1. WIr$_{4}$Al$_{5}$ (P4/mmm): hybrid DFT (HSE06) DOS near E$_{F}$ (about ±0.2 eV) 0.242 states/eV per atom